Calculated properties

We ran r2SCAN on Ta₄Mn₃Ru (space group Pmmm) and found that its ΔEf is -0.2 eV/atom. When MgCdSi₂SbAs₃ (space group P1) is calculated with r2SCAN, the ΔEf is -0.2 eV/atom. We ran r2SCAN on palmierite-type strontium orthovanadate and found that its ΔEf is -3.1 eV/atom. When BiSc4Se3 (space group Pmmm) is calculated with r2SCAN, the ΔEf is -1.5 eV/atom. We ran PBEsol on NaNdSe₂ (space group R3̄m) and found that its ΔEf is -1.6 eV/atom. We ran r2SCAN on CaYMg₂Au₄ (space group P4/mmm) and found that its ΔEf is -0.7 eV/atom. We ran MACE-MPA-0 (machine-learned potential) on NbRuB (space group P6̄2m) and found that its ΔEf is -0.5 eV/atom. We ran r2SCAN-L on Re₃Ga (space group Fm3̄m) and found that its ΔEf is 0.2 eV/atom. We ran r2SCAN on RaH₂SiP₄O₁₄ (space group P1̄) and found that its ΔEf is -2.4 eV/atom. When strontium thiogallate (SrGa₂S₄) (space group Ama2) is calculated with r2SCAN, the ΔEf is -1.4 eV/atom. We ran WC on BaNiCl6 (space group R-3m) (remark: doubtful: it includes the strain energy of another functional's geometry) and found that its ΔEf is -1.2 eV/atom. We ran r2SCAN on RuIrCo₄ (space group C2/m) (remark: doubtful: it includes the strain energy of another functional's geometry) and found that its ΔEf is 0.4 eV/atom. As measured, MgSiF6·6H2O (P21/c) has a formation enthalpy of -4579 kJ/mol for MgSiF6(H2O)6 (monoclinic). We ran r2SCAN+rVV10 on MgSiF₆·6H₂O (space group P2₁/c) and found that its ΔEf is -1.9 eV/atom. We ran r2SCAN+rVV10 on C₁₀H₁₄B₂Cl₄N₂O₄Pt (space group P1̄) and found that its ΔEf is -0.6 eV/atom. We ran MACE-MPA-0 (machine-learned potential) on La2Zn3Hg5 (space group C2) and found that its ΔEf is -0.3 eV/atom. We ran r2SCAN+rVV10 on RbBe₂ScCl₈ (space group R3̄) and found that its ΔEf is -2.1 eV/atom. We ran r2SCAN+rVV10 on C₆H₄N₂O₁₀Zn (space group C2/c) and found that its ΔEf is -0.7 eV/atom. We ran HSE06 on BaIrRhB₂ (space group I4̄m2) and found that its ΔEf is -0.6 eV/atom. We ran r2SCAN on Rb₆Ti₂O₇ (space group P2₁/c) and found that its ΔEf is -2.4 eV/atom. When Nb₂Mo₂SSe₇ (space group P3m1) is calculated with rev-vdW-DF2 (remark: doubtful: it includes the strain energy of another functional's geometry), the ΔEf is -0.8 eV/atom. When platinum (Pt) is calculated with r2SCAN, the ΔEf is 0.0 eV/atom. When CuNiSbSe₃ (space group P2₁2₁2₁) is calculated with r2SCAN, the ΔEf is -0.3 eV/atom. When BaSr₂In (space group Immm) is calculated with r2SCAN, the ΔEf is -0.3 eV/atom. We ran r2SCAN on Mo₅PtGe₂ (space group I4/mcm) and found that its ΔEf is -0.1 eV/atom. When KNiGa₂(PO₄)₃·2H₂O (space group C2/c) is calculated with r2SCAN+U, the ΔEf is -2.1 eV/atom. We ran MS2 on TiGeO₄ (space group I4₁/amd) (remark: doubtful: it includes the strain energy of another functional's geometry) and found that its ΔEf is -2.3 eV/atom. When CsRb₂LaI₆ (space group R3) is calculated with r2SCAN+D3(BJ) (remark: doubtful: it includes the strain energy of another functional's geometry), the ΔEf is -2.0 eV/atom. We ran r2SCAN on Ag₈InAl₆TcF₃₂ (space group P1̄) and found that its ΔEf is -2.7 eV/atom. We ran vdW-DF-cx on zirconium monotelluride (ZrTe) (space group Fm3̄m) and found that its ΔEf is -0.5 eV/atom. We ran r2SCAN on YPtH (space group Cmcm) and found that its ΔEf is -0.9 eV/atom. We ran PET-OMat-S (machine-learned potential) on Pb₃ZnSe₄ (space group P4̄3m) and found that its ΔEf is -0.4 eV/atom. When PuPdIn (space group P6₃/mmc) is calculated with r2SCAN, the ΔEf is -0.7 eV/atom.